Calculated properties

Ir1 Rh4 Y5 (P4/mmm, #123) was studied in DFT (r2SCAN), where its energy above the hull (EAH) equals 7 meV atom⁻¹, its atomisation energy per atom equals 5.82 eV per atom, its total DOS at the Fermi energy equals 0.40 per eV per atom, its bare electronic specific heat coefficient γ equals 9.4 mJ/(mol K²), its density ρ equals 8.73 g/cm^3 and its heat of formation with spin-orbit effects included equals -0.867 eV per atom.
rock-salt YSb (Fm-3m) was studied in DFT (LDA), where its directionally averaged linear coefficient of thermal expansion (CTE) at 300 K equals 10.30 ppm/K, its Grüneisen parameter at 300 K equals 1.492, its heat capacity Cp at 300 K equals 49.06 J/(mol K) and its absolute entropy at 298.15 K equals 76.46 J/(mol K).
Within r2SCAN+rVV10, 55Ga2O3·45MgO glass (remark: a learned potential made the glass) is found to have a S_vib(300 K) of 2.21 k_B per atom and a zero-point vibrational energy of 71.6 meV atom⁻¹.
Within DFT (r2SCAN), Pd1 Ti1 Zn1 (Ama2, #40) is found to have an energy above the hull (EAH) of 21 meV atom⁻¹, an atomisation energy per atom of 3.92 eV per atom, a total DOS at the Fermi energy of 0.42 per eV per atom, a bare electronic specific heat coefficient γ of 2.97 mJ/(mol K²) and a density ρ of 8.18 g/cm^3.
Within DFT (r2SCAN), Li1 Mg1 Pt1 Sb1 (F-43m, #216) is found to have an energy above the hull (EAH) of 132 meV atom⁻¹, an atomisation energy per atom of 3.54 eV per atom, a total DOS at the Fermi energy of 0.08 per eV per atom, a bare electronic specific heat coefficient γ of 0.76 mJ/(mol K²), a density ρ of 8.50 g/cm^3 and a heat of formation with spin-orbit effects included of -0.642 eV per atom.
Within DFT (r2SCAN), Ag1 C1 Ni1 Sc2 (P4/mmm, #123) is found to have an energy above the hull (EAH) of 62 meV atom⁻¹, an atomisation energy per atom of 5.05 eV per atom, a total DOS at the Fermi energy of 0.54 per eV per atom, a bare electronic specific heat coefficient γ of 6.35 mJ/(mol K²) and a density ρ of 5.77 g/cm^3.
The (11-20) surface plane of Ag2 Al2 Co1 (R3m, #160) (5.6 Å film) was studied in PBEsol+DMFT, where its linear specific heat coefficient γ equals 76.70 mJ/(mol K²).
Within PBEsol+DMFT, Co1 Sn1 (Cmcm, #63) is found to have a linear specific heat coefficient γ of 5.722 mJ/(mol K²).
La3 Ni4 Zn4 (Immm, #71) was studied in DFT (r2SCAN), where its energy above the hull (EAH) equals 50 meV atom⁻¹, its atomisation energy per atom equals 3.63 eV per atom, its total DOS at the Fermi energy equals 0.57 per eV per atom, its bare electronic specific heat coefficient γ equals 14.6 mJ/(mol K²) and its density ρ equals 7.51 g/cm^3.
Within PBEsol+DMFT, Mn2 Ni2 Pt1 (P4/n, #85) (2 + 2 superlattice) is found to have a linear specific heat coefficient γ of 50.55 mJ/(mol K²).
Within r2SCAN, harmonic, Ca1 N3 W1 (C2/m, #12) is found to have an ω_upper/ω_lower of the lowest phonon gap (r2SCAN, 1 if none) of 1.15, a zero-point energy EZP from r2SCAN phonons of 75.1 meV atom⁻¹ and a vibrational entropy S_vib at 298 K (r2SCAN) of 97.0 J/(mol K).
Within PBEsol+DMFT, the (110) surface plane of Rh1 Sc2 Zn1 (Fm-3m, #225) (4.6 Å film) is found to have a linear specific heat coefficient γ of 10.828 mJ/(mol K²).
Within PBEsol+DMFT, Al2 Ni1 Pb2 Pd1 (P-4m2, #115) is found to have a linear specific heat coefficient γ of 5.016 mJ/(mol K²).
Within DFT (r2SCAN), Ti3Nb2Si4 (P21/c) is found to have an energy above the hull (EAH) of 6 meV atom⁻¹, an atomisation energy per atom of 5.88 eV per atom, a total DOS at the Fermi energy of 0.20 per eV per atom, a bare electronic specific heat coefficient γ of 4.32 mJ/(mol K²) and a density ρ of 5.40 g/cm^3.
Within PBEsol+DMFT, the (110) surface of Hf3TaMn4 (P4/mmm) (4.4 Å film) is found to have a linear specific heat coefficient γ of 123.60 mJ/(mol K²).
Cr3Al (Fm-3m) was studied in PBEsol+DMFT, where its linear specific heat coefficient γ equals 30.940 mJ/(mol K²).
Within DFT (r2SCAN), Co1 Nb4 Ni1 (I422, #97) is found to have a S_vib at 50 K of 12.6 J/(mol K), a S_vib at 100 K of 55.2 J/(mol K), a S_vib at 200 K of 133.2 J/(mol K), a S_vib at 298 K of 187.2 J/(mol K), a S_vib at 600 K of 288.0 J/(mol K) and a S_vib at 1000 K of 363.6 J/(mol K).
Within PBEsol+DMFT, Co1 Cu1 (Pmma, #51) (at 20 GPa) is found to have a linear specific heat coefficient γ of 30.98 mJ/(mol K²).
Within DFT (r2SCAN), Mo2 S2 Sb1 (P21/m, #11) is found to have an energy above the hull (EAH) of 0.0 meV atom⁻¹, an atomisation energy per atom of 4.55 eV per atom, a total DOS at the Fermi energy of 0.36 per eV per atom, a bare electronic specific heat coefficient γ of 4.25 mJ/(mol K²), a density ρ of 6.53 g/cm^3 and a heat of formation with spin-orbit effects included of -0.606 eV per atom.
Within PBEsol+DMFT, Ag1 Ti1 Zr1 (I4mm, #107) is found to have a linear specific heat coefficient γ of 4.335 mJ/(mol K²).
Within PBEsol+DMFT, Ge1 Ta1 V1 (I4/mmm, #139) is found to have a linear specific heat coefficient γ of 11.031 mJ/(mol K²).
CuCrHfS4 (P21/m) was studied in DFT (r2SCAN), where its energy above the hull (EAH) equals 90 meV atom⁻¹, its atomisation energy per atom equals 4.82 eV per atom, its total DOS at the Fermi energy equals 0.24 per eV per atom, its bare electronic specific heat coefficient γ equals 3.92 mJ/(mol K²), its density ρ equals 5.16 g/cm^3 and its heat of formation with spin-orbit effects included equals -1.162 eV per atom.
Au1 Ba5 Zn4 (P4/mmm, #123) was studied in DFT (r2SCAN), where its energy above the hull (EAH) equals 38 meV atom⁻¹, its atomisation energy per atom equals 2.23 eV per atom, its total DOS at the Fermi energy equals 0.87 per eV per atom, its bare electronic specific heat coefficient γ equals 20.5 mJ/(mol K²), its density ρ equals 5.67 g/cm^3 and its heat of formation with spin-orbit effects included equals -0.274 eV per atom.
Within PBEsol+DMFT, C3 Ta2 V1 W1 (Cm, #8) is found to have a linear specific heat coefficient γ of 5.579 mJ/(mol K²).